Calculated properties

Formula	Space group	System	Functional	Remark	Result
Cs₂RuCl₅F	I4mm	-	r2SCAN+rVV10 shifted to the HSE06 gap	-	long-wavelength refractive index 1.83; ε_inf 3.34; refractive index n (λ = 589 nm) 1.89; static electronic birefringence 0.033; birefringence at 589 nm 0.033; direct absorption edge (α = 1 μm⁻¹) 3.29 eV
Al₅C₃N	P6₃mc	Hᵢ defect	r2SCAN with HSE06 band edges	further charges may be stable	trap level E_t − E_v (-/+) 1.09 eV; trap depth E_c − E_t (-/+) 0.54 eV
MnCo₄	I4/m	-	r2SCAN	-	net magnetic moment μ 2.14 μB per atom
C10H24Cl3CuN	P-1	-	HSE06	-	magnitude of the largest Cu magnetic moment within atomic spheres 0.63 Bohr magnetons; magnitude of the largest Cl magnetic moment within atomic spheres 0.13 Bohr magnetons
BaPd₂Al	Pmmn	(100) surface, 6.5 Å slab	r2SCAN	-	calculated band gap E_g 0.00 eV
Sc₃TiAs₄	Cmmm	-	r2SCAN	-	Sc 3d partial density of states at the Fermi level per eV per Sc atom 0.27; Ti 3d partial density of states at the Fermi level per eV per Ti atom 1.26; As 4s partial density of states at the Fermi level per eV per As atom 0.003; As 4p partial density of states at the Fermi level per eV per As atom 0.088
Sr₃Cu₂Al₉	Immm	-	r2SCAN	metallic, and in good metals electrons carry most of the heat	bulk modulus divided by modulus of rigidity 1.37; longitudinal elastic wave velocity (v_l) 5.68 km/s; transverse sound velocity 3.46 km/s; average sound velocity 3.82 km/s; Debye characteristic temperature 414 K; minimum lattice thermal conductivity 0.93 W/(m·K)
glassy Si₀.₅₇Y₀.₂₇Zr₀.₁₆Ox	-	-	r2SCAN+rVV10	a learned potential made the glass	Born effective charge averaged over O atoms -1.95 e; Born effective charge averaged over Si atoms 3.32 e; Born effective charge averaged over Y atoms 3.70 e; Born effective charge averaged over Zr atoms 4.67 e
CsMgSbTe₃	Cmc2₁	-	r2SCAN+rVV10	-	absolute value of the nuclear quadrupole coupling constant of magnesium 3.24 MHz; position of the highest-frequency peak in the magnesium NQR spectrum 0.955 MHz; electric field gradient V_zz at Sb -1.63 ×10²¹ V/m²; η_Q(Sb) 0.66; absolute value of the nuclear quadrupole coupling constant of antimony 21.5 MHz; position of the highest-frequency peak in the antimony NQR spectrum 6.00 MHz
Ag2OF	P21/c	-	r2SCAN	-	net magnetic moment μ 0.00 μB per atom
KCuCl2	R-3m	-	PBEsol	-	lowest optical-branch frequency at the BZ center (negative for an imaginary mode) 85.26 1/cm; mean electronic dielectric constant ε_∞ 2.319; zero-frequency electronic refractive index (directional average) 1.523; optical anisotropy Δn (n_e − n_o) 0.146
EuGdH₄	P4/mmm	-	r2SCAN	-	electric field gradient V_zz at Eu -3.70 ×10²¹ V/m²; η_Q(Eu) 0.00; absolute value of the nuclear quadrupole coupling constant of europium 80.9 MHz; position of the highest-frequency peak in the europium NQR spectrum 24.3 MHz; electric field gradient V_zz at Gd 2.63 ×10²¹ V/m²; η_Q(Gd) 0.00
Heusler VNi2Sn	Fm-3m	-	PBEsol	-	formation energy from the elements -0.15 eV atom⁻¹
Ni₂Ir	I4/mmm	-	r2SCAN	-	volume 12.0 Å³ per atom
NaTl₂NpBr₆	P2₁/c	-	r2SCAN+U	-	Np magnetic moment 3.77 Bohr magnetons
Ti₃Cr₂Si₃	P6₃/mcm	-	r2SCAN	The state that began with all its spins parallel has lost its moments, and lies 21 meV per spin above this order in r2SCAN, which is far less than parallel spins do in the model. So its spins don't follow the model, and none of these values can be relied on	θ_CW -319 K